Calculated properties

amorphous B0.391C0.333N0.275:H (31 at.% H, 2.721 g/cm3) by r2SCAN+rVV10 (remark: a learned potential made the glass; the glass is under strong stress) => Cahill–Pohl κ_min at 300 K 2.0 W/m·K, high-T Cahill-Watson-Pohl minimum thermal conductivity 5.3 W/m·K, compressional wave velocity 13.6 km/s, transverse elastic wave velocity 7.70 km/s
AuTi2Zn (I4/mmm) by HSE06 hybrid DFT => cell volume per atom 16.0 Å^3/atom
BMgO3Rb (P213), holes by r2SCAN with spin–orbit coupling (remark: The holes are so heavy that they may hop rather than move in bands, which the calculation assumes) => thermoelectric power at 300 K and a carrier density of 1e+18 cm⁻³ 793 uV/K, thermoelectric power at 300 K and a carrier density of 1e+19 cm⁻³ 595 uV/K, thermoelectric power at 300 K and a carrier density of 1e+20 cm⁻³ 396 uV/K, thermoelectric power at 300 K and a carrier density of 1e+21 cm⁻³ 192 uV/K
C12H13Br2OP (Cc) by r2SCAN+rVV10 shifted to the HSE06 gap => E_onset (direct absorption, α = 1/μm) 4.53 eV, calculated optical absorption onset relative to Eg 0.00 eV, E_onset (direct absorption, α = 10/μm) 4.58 eV, α_direct at λ = 589 nm 0.00 per μm, ideal solar cell efficiency η (thickness L = 0.5 μm, direct absorption) 0.0 %
CoPt2Ti (P4/mmm) by r2SCAN meta-GGA => CIE 1976 lightness 83, CIE a* 0.00, b* coordinate in CIELAB colour space -1, chroma (C*ab) 1
NOSe2Tb3 (C2/m), vanadium substituting for Tb, 4i site, fractional coordinates 0.39, 0, 0.06, growth regime where this defect forms most readily by r2SCAN with HSE06 band edges (remark: further charges may be stable) => defect formation enthalpy with the Fermi energy at midgap 2.26 eV
DyNiSn (Pnma) by r2SCAN meta-GGA => ρ × λ (worst axis) 24.7 ×10⁻¹⁶ Ω m²
polar orthorhombic hafnia (Pca21), N interstitial (N_i) by r2SCAN with HSE06 band edges (remark: further charges may be stable) => zero-phonon line energy E_ZPL for capture of an electron by the defect with charge 0 3.31 eV, average phonon energy ⟨ħω⟩ for electron trapping at a defect of charge 0 85 meV, HR factor S, lower limit (e⁻ capture, charge state 0) 13.6, classical energy barrier to non-radiative electron capture by the defect in charge state 0 1.00 eV, free-to-bound emission peak (radiative electron capture, initial q = 0) 2.15 eV